Computed values

When LaRhSb2 (P4/nmm) is calculated with r²SCAN+rVV10, the antimony 5s occupation number per atom is 1.6, the normalized first moment of the occupied Sb 5s projected density of states about EF is -9.67 eV, the antimony 5p occupation number per atom is 3.3 and the normalized first moment of the occupied Sb 5p projected density of states about EF is -3.16 eV. We ran SevenNet-0 (machine-learned potential) on Nb2TaMo3 (P2/m) and found that its lowest optical phonon frequency at Γ (imaginary shown as negative) is 66.39 cm⁻¹.